First-principles data

We ran r2SCAN meta-GGA on the 119Sn Mössbauer spectrum of La₂Pd₃PtSn₄ (space group P4̄m2) and found that its site-averaged isomer shift δ_IS (CaSnO₃ or SnO₂ reference) is 1.72 mm/s. We ran r2SCAN meta-GGA on the 119Sn Mössbauer spectrum of LaNiPdSn₂ (space group P4/nmm) and found that its site-averaged isomer shift δ_IS (CaSnO₃ or SnO₂ reference) is 1.73 mm/s. We ran r2SCAN meta-GGA on the 119Sn Mössbauer spectrum of La₂Pd₃AlSn₄ (space group P4̄m2) and found that its site-averaged isomer shift δ_IS (CaSnO₃ or SnO₂ reference) is 1.74 mm/s. We ran r2SCAN+rVV10 on the 119Sn Mössbauer spectrum of MgBeSn₂As₄ (space group I4̄) and found that its site-averaged isomer shift δ_IS (CaSnO₃ or SnO₂ reference) is 1.77 mm/s. When the 119Sn Mössbauer spectrum of Ba₂Ag₄Sn₃Ge (space group P4̄m2) is calculated with r2SCAN meta-GGA, the site-averaged isomer shift δ_IS (CaSnO₃ or SnO₂ reference) is 2.07 mm/s. We ran r2SCAN meta-GGA on the 119Sn Mössbauer spectrum of Sr₂Pt₄Sn₃Bi (space group P4̄m2) and found that its site-averaged isomer shift δ_IS (CaSnO₃ or SnO₂ reference) is 1.76 mm/s. We ran r2SCAN meta-GGA on the 119Sn Mössbauer spectrum of Y4CoSn8 (space group Pmm2) and found that its site-averaged isomer shift δ_IS (CaSnO₃ or SnO₂ reference) is 2.07 mm/s. We ran r2SCAN meta-GGA on the 119Sn Mössbauer spectrum of In₄Sn₃O₁₂ (space group P1) and found that its site-averaged isomer shift δ_IS (CaSnO₃ or SnO₂ reference) is 0.16 mm/s. We ran r2SCAN meta-GGA on the 119Sn Mössbauer spectrum of CaZn₂Sn₂ (space group P2₁/m) and found that its site-averaged isomer shift δ_IS (CaSnO₃ or SnO₂ reference) is 2.01 mm/s. We ran r2SCAN meta-GGA on the 119Sn Mössbauer spectrum of ScRh₄Sn₆ (space group I4̄2m) and found that its site-averaged isomer shift δ_IS (CaSnO₃ or SnO₂ reference) is 1.85 mm/s. When the 119Sn Mössbauer spectrum of BaMg₆Sn₆ (space group Immm) is calculated with r2SCAN meta-GGA, the site-averaged isomer shift δ_IS (CaSnO₃ or SnO₂ reference) is 2.32 mm/s. We ran r2SCAN meta-GGA on the 119Sn Mössbauer spectrum of Tm₄Mn₄Sn₇ (space group I4/mmm) and found that its site-averaged isomer shift δ_IS (CaSnO₃ or SnO₂ reference) is 1.88 mm/s. When the 119Sn Mössbauer spectrum of Ta₂Ir₂SnGe (space group Pm) is calculated with r2SCAN meta-GGA, the site-averaged isomer shift δ_IS (CaSnO₃ or SnO₂ reference) is 1.31 mm/s.